First-principles data

With hybrid DFT (HSE06), we obtain for Hg 4f7/2 in cinnabar-type mercury selenide an E$_{B}$ referred to the valence-band maximum (VBM) of 98.36 eV. Calculations on tetragonal Ga$_{4}$V$_{2}$Sc (space group I4/mmm) (under an applied pressure of 8 GPa) with DFT (r2SCAN) yield a computed band gap of 0.00 eV. With rVV10, we obtain for trigonal MoTiReS$_{6}$ (space group P3m1) a density of states N(E) averaged over approximately E$_{F}$ ± 0.2 eV of 0.463 states/eV per atom, a polycrystalline shear modulus in the Voigt-Reuss-Hill approximation of 26.25 GPa, a Young's modulus E in the Hill approximation of 67.84 GPa, an elastic stiffness constant C$_{11}$ of 149.0 GPa, an elastic stiffness constant C$_{12}$ of 78.98 GPa and an elastic stiffness constant C$_{13}$ of 14.51 GPa. With r2SCAN + spin-orbit coupling, we obtain for rhombohedral Ni$_{8}$CoY$_{3}$ (space group R$\bar{3}$m) a spin part of the magnetisation of 0.19 T. Calculations on monoclinic Mo$_{3}$SeCl$_{7}$ (space group Cm) with r2SCAN+U+rVV10 yield an average Bader volume of Mo of 13.8 Å^3, an average Bader volume of Se of 27.7 Å^3 and an average Bader volume of Cl of 26.4 Å^3. Calculations on monoclinic Al$_{2}$Te$_{4}$O$_{11}$ (space group P2$_{1}$/c) with DFT (r2SCAN) yield an incompressibility of 64 GPa. Calculations on LaAuAl3 (space group I4mm) with DFT (r2SCAN) yield a volume per atom of 20.8 Å^3/atom. Calculations on rhombohedral KNCO (space group R3m) with hybrid DFT (HSE06) yield a volume per atom of 20.4 Å^3/atom. With DFT (r2SCAN), we obtain for triclinic PdGe$_{12}$Si$_{16}$P$_{3}$ (space group P1) an electronic density of states at the Fermi level N(E$_{F}$) of 0.12 per eV per atom. With HSE03, we obtain for orthorhombic tin sesquiselenide (space group Pnma) a computed E$_{g}$ (direct) of 0.883 eV. Calculations on wurtzite CdO (space group P63mc) (at 300 K) with DFT (r2SCAN) yield a grain-interior phonon thermal conductivity parallel to a at 100 nm grain size of 8.2 W m-1 K-1, a lattice contribution to the thermal conductivity along b within one grain of size 100 nm of 8.2 W m-1 K-1 and a κ$_{L}$ ∥ c (within one 100 nm grain) of 13 W m-1 K-1. Calculations on tetragonal SnZn$_{2}$S$_{4}$ (space group I$\bar{4}$2m) with HSE06, on the structure from r2SCANh, of the electrons alone, at long wavelengths yield a refractive index from the HSE06 hybrid functional of 2.304 and a Δn (HSE06) of 0.058. With DFT (r2SCAN), we obtain for monoclinic HgPbBaO$_{2}$I$_{2}$ (space group Cm) a crystal density of 7.000 g/cm3, an average nearest-neighbour interatomic distance of 2.568 Å, a cell length a of 12.32 Å, a b lattice parameter of 4.289 Å, a unit-cell parameter c of 8.893 Å and a conventional unit-cell parameter β of 123.0 °. Calculations on Ti3GeN (space group Cmcm) with DFT (r2SCAN) yield an electron–phonon coupling constant times mean square phonon energy (r2SCAN, including any spin–orbit correction) of 365 meV² and a logarithmic average phonon frequency ω$_{log}$ in r2SCAN, including any spin-orbit correction of 27.6 meV. With r2SCAN+rVV10 with HSE06 band edges, we obtain for interstitial H in Cs2O2 (space group Immm) (remark: further charges may be stable) a (0/-) acceptor level above the valence band of 1.08 eV and a (0/-) acceptor level below the conduction band of 2.14 eV. With r2SCAN+SOC, we obtain for TiZrGeSe6 (space group R3) a computed band gap of 0.00 eV. With r2SCAN+rVV10, we obtain for C18H12F4 (space group P-1) a stiffness coefficient c$_{44}$ of 8.3 GPa, a stiffness coefficient c$_{55}$ of 4.2 GPa, a stiffness coefficient c$_{66}$ of 8.9 GPa, a stiffness coefficient c$_{14}$ of 5.6 GPa, a stiffness coefficient c$_{15}$ of -1.4 GPa and a stiffness coefficient c$_{16}$ of -1.4 GPa. Calculations on U2NiHgSn2 (space group P-6m2) with hybrid DFT (HSE06) (remark: doubtful: it includes the strain energy of another functional's geometry) yield an E$_{form}$ of -0.25 eV per atom. Calculations on Ta2Nb5Pd2 (space group P-1) with DFT (r2SCAN) yield a volume per atom of 17.2 Å^3/atom. Calculations on the (001) surface of tetragonal SnInScBa$_{2}$O$_{3}$ (space group P4/nmm) with DFT (r2SCAN) yield a specific surface energy of 0.70 J/m2. Calculations on triclinic C$_{7}$H$_{7}$NO$_{5}$U (space group P$\bar{1}$) with r2SCAN+rVV10 shifted to the HSE06 gap yield a refractive index at 30° from [001] at a wavelength of 589 nm of 1.68, a refractive index at 589 nm in a direction 35° from the b axis of 1.85 and a principal refractive index at 589 nm (36° from a) of 1.91. With r2SCAN+rVV10, we obtain for tetragonal SnAl$_{2}$MgSb$_{4}$ (space group I$\bar{4}$2m) an E$_{form}$ of -0.20 eV per atom. Calculations on electrons in the conduction band of orthorhombic ZnCaSrSb$_{2}$ (space group Cmc2$_{1}$) with HSE06 + spin-orbit coupling yield a maximum power factor divided by relaxation time at 300 K of 3.7 ×10¹⁰ W/(m K² s), a maximum power factor divided by relaxation time at 600 K of 10 ×10¹⁰ W/(m K² s) and a maximum power factor divided by relaxation time at 900 K of 18 ×10¹⁰ W/(m K² s). With DFT (r2SCAN), we obtain for tetragonal Sc$_{2}$BC$_{2}$ (space group I4/mmm) an electronic density of states at the Fermi level N(E$_{F}$) of 0.35 per eV per atom.